Calculated properties

Task: estimate the TASK result for the (100) surface plane of CaIrB (#12) (3.5 Å film).
Answer: work function 3.46 eV

Task: estimate the DFT-HSE06 result for Lu₃C (#71) (remark: without LO-TO splitting).
Answer: highest zone-center phonon frequency 399 cm-1

Q: What does r2SCAN+SOC give for C13H13ClN2O (P-1)?
A: The valence spin splitting is 0.00 meV, the valence spin splitting coefficient α is 0.00 eV Å, the conduction spin splitting is 0.00 meV and the conduction spin splitting coefficient α is 0.00 eV Å.

Q: What does DFT-r2SCAN give for CrRh₆Pt (#123)?
A: The nearest neighbours (Cr–Rh) is 2.66 Å, the nearest neighbours (Rh–Rh) is 2.66 Å and the nearest neighbours (Rh–Pt) is 2.69 Å.